Simulation summary

compound	symmetry	theory	remark	enthalpy of formation [eV atom⁻¹]	lab value
La3Co2Si2N3	I4/mmm	r2SCAN meta-GGA	-	-1.2	-
BiInAg4	F-43m, No. 216	r2SCAN meta-GGA	-	0.1	-
Cr2MnS4	P-1, No. 2	AM05	doubtful: it includes the strain energy of another functional's geometry	-0.6	-
Ni2Zr6ON	C2/m, No. 12	r2SCAN+rVV10	-	-1.3	-
GaCo4Fe7	P4/mmm, No. 123	r2SCAN meta-GGA	-	-0.1	-
Sc3Zr13	Amm2	r2SCAN meta-GGA	-	0.0	-
Pd3V13	Amm2, No. 38	r2SCAN meta-GGA	-	-0.1	-
Li2NiSnO4	P4122	r2SCAN+U	-	-1.9	-
GaAgCoLa2	P21/m, No. 11	r2SCAN meta-GGA	-	-0.3	-
Cr7ScBa8F40	P1, No. 1	r2SCAN+U	-	-3.7	-
NaCl	-	HSE06 hybrid DFT	-	-1.9	formation enthalpy -411 kJ/mol (298 K, bomb calorimetry)
Pt2MgCaGe2	P-3m1, No. 164	r2SCAN meta-GGA	-	-0.8	-
Ir2MnGe	Fm-3m, No. 225	GGA-PBEsol	-	-0.1	-
Lu2MoO6	C2/c	r2SCAN meta-GGA	-	-3.2	-
Ce7Ni3	P63mc	revPBE+D3	it relaxed far from the starting structure	-0.1	-
GaInAg2Te4	I-4, No. 82	HSE06 hybrid DFT	-	-0.4	-
CaVB4	P6/mmm	r2SCAN meta-GGA	-	-0.5	-
HfSi3Ge3C7	Cm, No. 8	mBEEF	doubtful: it includes the strain energy of another functional's geometry	0.0	-
Fe8Cr	I4/mmm, No. 139	r2SCAN meta-GGA	-	0.0	-
Bi3La6PSe2	C2/m, No. 12	r2SCAN meta-GGA	-	-1.7	-
Zn2Cd3Se2Te3	Imm2, No. 44	GGA-PBEsol	-	-0.5	-
PdAu2	Cmcm	r2SCAN meta-GGA	-	-0.1	-
SnGe8Si3	Pmm2, No. 25	DFT-LDA	-	0.0	-
RuScBa2O6	Fm-3m, No. 225	r2SCAN meta-GGA	-	-2.8	-